We ran r²SCAN on Al3As2PO12 (space group C2) and found that its cell volume (Z = 2) is 484.1 Å³.
We ran r²SCAN+U on Mn2ThSiF4 (space group Cm, No. 8) and found that its cell volume (16 atoms) is 271.4 Å³.
We ran r²SCAN on K2Nb2WO9 (space group P3m1, No. 156) and found that its cell volume is 186.8 Å³ and its number of atoms in the cell is 14.
We ran PET-OMat-S (machine-learned potential) on In3Al5As3Sb5 (space group R3m) and found that its cell volume (hexagonal axes) is 1435 Å³ and its number of formula units Z is 3.
We ran LDA on Ag2SbF8 (space group C2/m) and found that its cell volume is 295.4 Å³ and its number of atoms in the cell is 22.
We ran r²SCAN on AuCuSb2Se4 (space group I-4) and found that its cell volume (Z = 2) is 457.5 Å³.
We ran PET-OMat-S (machine-learned potential) on VW3 (space group Fm-3m, No. 225) and found that its cell volume is 247.5 Å³ and its number of atoms in the cell is 16.
When Ag3InGa2Se6 (space group I-4, No. 82) is calculated with PBEsol, the cell volume (48 atoms) is 1213 Å³.
When HfZrN2 (space group P4/mmm, No. 123) is calculated with r²SCAN, the cell volume (4 atoms) is 47.29 Å³ and the volume per atom is 11.82 Å³.
We ran LDA on Sc2Co2MnFeGe4 (space group C222, No. 21) (remark: not the ground state; doubtful) and found that its cell volume (20 atoms) is 286.5 Å³ and its volume per atom is 14.33 Å³.
When CuAu-I ordered InGaAs2 (space group P-4m2, No. 115) is calculated with PBE+D3(BJ), the cell volume is 103.5 Å³, the number of formula units Z is 1 and the volume per atom is 25.88 Å³.
We ran r²SCAN on Cs2PtAs2 (space group P21/c) and found that its cell volume (10 atoms) is 330.0 Å³.
We ran PBEsol on Ti2TaNbRu4 (space group P4/mmm) and found that its cell volume (8 atoms) is 118.2 Å³.
We ran r²SCAN+U+rVV10 on VTcBr6 (space group P42/m, No. 84) and found that its cell volume is 458.4 Å³ and its number of formula units Z is 2.
When zinc-blende BeS is calculated with r²SCAN, the cell volume is 115.7 Å³ and the number of atoms in the cell is 8.
When SiN (space group Cmc21, No. 36) is calculated with r²SCAN, the cell volume (16 atoms) is 201.4 Å³ and the volume per atom is 12.59 Å³.